Calculated properties

| compound | symmetry | system | method | remark | result | measured |
|---|---|---|---|---|---|---|
| Li4AmAs2 | R-3m | - | r²SCAN | - | magnitude of ms(Am) with SOC 6.37 μB; net μ_spin (SOC) 6.86 μB per formula unit | - |
| NaCl-type barium monosulfide | - | based on the r²SCAN-rVV10 crystal structure | PBE0 | - | calculated bandgap energy 3.81 eV | band gap = 3.81 eV (NaCl type, single crystal, 2 K, indirect, X conduction band to Γ valence band) |
| orthorhombic GaInSr2S5 | Cmc2_1, #36 | - | r²SCAN | - | low-frequency dielectric constant 14.6 | - |
| rhombohedral Bi2SnHg | R-3m, #166 | - | r²SCAN+rVV10 | - | N(EF) including spin-orbit coupling 0.49 per eV per atom | - |
| trigonal Al6PtY2 | P-3m1, #164 | - | r²SCAN | - | formation enthalpy -0.65 eV/atom | - |
| Ge–Sb–Te–Se glass (29 at.% Ge, 17 at.% Sb, 24 at.% Te and 30 at.% Se) | - | - | r²SCAN+rVV10 | a learned potential made the glass | dens. 5.286 g/cc; elastic modulus 24.094 GPa; average number of nearest neighbors per atom 2.793; average distance between bonded atoms 2.650 Å; formation energy -0.063 eV/atom | - |
| tetragonal NbCs2ClI5 | I4mm, #107 | - | PBEsol+DMFT | - | long-time d-shell moment in the paramagnet (maximum over sites) 0.988 μB; maximum equal-time d-shell moment 1.720 μB | - |
| orthorhombic Ir5Fe | Cmmm, #65 | - | r²SCAN, with independent particles | - | optical constant k of the film at 193 nm 2.00; film refractive index at 193 nm 0.98 | - |
| cubic niobium stannide | - | - | r²SCAN+D4 | - | magnetic moment 0.13 Bohr magnetons per atom | - |
| trigonal Sr3In3Ge2TaO14 | P321, #150 | - | SCAN | doubtful: it includes the strain energy of another functional's geometry | formation enthalpy -2.48 eV/atom | - |
| Ni2Pt8Zn | C2/m | - | r²SCAN | - | nickel electric field gradient (Vzz) 4.33 ×10²¹ V/m²; EFG asymmetry parameter η at the Ni site 0.38; Ni NQCC (absolute value) 16.9 MHz; highest Ni NQR frequency 8.67 MHz; zinc electric field gradient (Vzz) -1.21 ×10²¹ V/m²; EFG asymmetry parameter η at the Zn site 0.66 | - |
| tetragonal Ir2CuO6 | P4_2/mnm, #136 | (101) surface, a half-occupied layer of Cu termination above O | r²SCAN | - | E_vac − EF 6.36 eV | - |
| orthorhombic strontium dihydroxide | Pnma, #62 | electron transport | r²SCAN with spin–orbit coupling | - | maximum power factor divided by relaxation time at 300 K 2.9 ×10¹⁰ W/(m K² s); maximum power factor divided by relaxation time at 600 K 7.9 ×10¹⁰ W/(m K² s); maximum power factor divided by relaxation time at 900 K 14 ×10¹⁰ W/(m K² s) | - |
| tetragonal B2AsP | I-42d, #122 | - | r²SCAN with spin–orbit coupling | - | σaa/τ at zero doping and T = 600 K 2.2e-05 ×10¹⁸ per Ω m s; σaa/τ at zero doping and T = 900 K 0.0035 ×10¹⁸ per Ω m s; undoped conductivity σ along lattice vector c divided by scattering time τ at 600 K 1.6e-05 ×10¹⁸ per Ω m s; undoped conductivity σ along lattice vector c divided by scattering time τ at 900 K 0.0028 ×10¹⁸ per Ω m s | - |
| orthorhombic InCo5Y12 | Immm, #71 | - | r²SCAN | - | slope of ln(magnetic moment) vs. ln(volume) 2.06; inverse volume compressibility 55.3 GPa | - |
| rhombohedral Zn7Pd2Y3 | R-3m, #166 | - | r²SCAN | - | electronic density of states at the Fermi level N(EF) 0.55 per eV per atom | - |